h-BN [No. 194], Al_B-N_B complex by r2SCAN meta-GGA => complex binding energy for (Al_B–N_B) (q = +1) formed from Al_B (q = 0) + N_B (q = +1) (energy cost of separating the pair) 0.53 eV, complex binding energy for (Al_B–N_B) (q = 0) formed from Al_B (q = 0) + N_B (q = 0) (energy cost of separating the pair) 0.25 eV
MoRh₂Zn [No. 123] by r2SCAN meta-GGA => C_abs/V of a small sphere in water (400–700 nm) 10 μm²/μm³, C_abs/V of a small sphere in water (700–1350 nm) 3.9 μm²/μm³
BiCuSCl₂ [No. 63] by r2SCAN meta-GGA => hole effective mass along [001] 1.4 m_0, m_h* along b 1.9 m_0, effective hole mass parallel to a 2.8 m_0
Ca₂PtCuAl₄ [No. 38] by r2SCAN meta-GGA => stiffness coefficient c11 128 GPa, stiffness coefficient c12 59.3 GPa, stiffness coefficient c13 23.9 GPa, stiffness coefficient c22 153 GPa, stiffness coefficient c23 39.1 GPa, stiffness coefficient c33 83.0 GPa
W(111) contact to 1L-PtTe₂ by r²SCAN+rVV10 (remark: the sheet didn't stay whole) => work of separation without relaxation 2.83 J m-2, interfacial separation d_int 2.00 Å, WF of the contact 4.22 eV, sheet-induced vacuum level shift 0.507 eV
K4P2O6·4H2O [Cc] by r²SCAN+SOC => r2SCAN gap with SOC 5.09 eV
CuO(100) surface [No. 87], 3.4 Å thick film by GGA-PBEsol => E_surf 0.50 J m-2
Hf₂ON₂ [No. 1], Hfᵢ center by r²SCAN with HSE06 band edges (remark: further charges may be stable) => number of unpaired electrons in the -4 charge state 0.00
Sr3Cu4Ge4 [Immm] by r2SCAN meta-GGA => resistivity–mean free path product along the worst axis 29.4 ×10⁻¹⁶ Ω m²
Ra₂CmO₄ [No. 55] by r2SCAN meta-GGA => hole effective mass along [001] 1.8 m_0, effective hole mass parallel to a 8.2 m_0
Cu2Au8Sn [Cmmm] by r2SCAN meta-GGA => resistivity–mean free path product along the worst axis 15.5 ×10⁻¹⁶ Ω m²
amorphous In20As12Te68 by r²SCAN with HSE06's shift (remark: a learned potential made the glass; this method failed a lab check: Tauc gap, between like materials) => theoretical optical gap E_opt from Tauc extrapolation 0.827 eV
K₂ScTiAs₂O [No. 71] by r2SCAN meta-GGA => d_NN(Ti–O) 2.09 Å, d_NN(Sc–O) 2.17 Å, d_NN(Sc–As) 2.75 Å, d_NN(K–O) 3.05 Å
Pb₃ZnSnTe₅ [No. 160] by SG4 => volume per atom 30.2 Å³/atom
ordered AgTe₀.₅S₁.₅ [No. 9], Ag_Te center by HSE06 hybrid DFT => transition level ε(+1/+2) measured down from the CBM 2.04 eV, transition level ε(0/+1) measured down from the CBM 1.90 eV, transition level ε(−1/0) measured from the VBM 1.04 eV, transition level ε(−1/0) measured down from the CBM 1.23 eV
As [No. 164] by r²SCAN+rVV10 => average QTAIM charge of As 0.00 e
VCrMnIr [F-43m] by r2SCAN meta-GGA => n(Ir 5d) per atom summed over filled states 8.0, normalized first moment of the occupied Ir 5d projected density of states about E_F -3.92 eV
film of Zn₂SnO₄(001) [Imma] [spinel (100)] on Bi₂O₂Se(101) [I4/mmm] by r²SCAN+rVV10 => work of separation 0.89 J m-2, shortest interatomic distance across the interface 1.89 Å, interfacial dipole energy 0.35 eV
BiAu₃O₆ [No. 12] by r2SCAN meta-GGA => max. phonon frequency 707 1/cm, maximum ω_LO(Γ) 702 1/cm, ⟨ω_ph⟩ 318 1/cm, Debye temperature Θ_D based on the mean phonon frequency ⟨ω⟩ 609 K, widest phononic band gap 51 1/cm, ZPE 59.1 meV/atom
Sr10Cu5W4MoO30 [I4/m] by r²SCAN shifted to the HSE06 gap => refractive index in the long-wavelength limit 2.14, ε_∞ 4.58, RI at 589 nm 2.21, long-wavelength Δn 0.174, birefringence value (Δn) at λ = 589 nm 0.223, Abbe no. 20
P4/nmm CuMnAs(100) on Imma SiB3(110) by r²SCAN+rVV10 (remark: this method failed a lab check: work of separation) => work of separation 2.16 J m-2
FeCoPt₂ [No. 123] by r2SCAN meta-GGA => ΔH_f -0.29 eV per atom
Cs₃AgAl₄O₈ [No. 2] by G0W0 from r²SCAN (with r²SCAN's spin-orbit coupling added) => theoretical smallest direct gap from G0W0 with spin-orbit coupling 5.71 eV, theoretical difference between the direct and fundamental band gaps (G0W0+SOC) 0.12 eV
In2Te2Se [I41md] by HSE06 hybrid DFT => theoretical band-gap energy 1.91 eV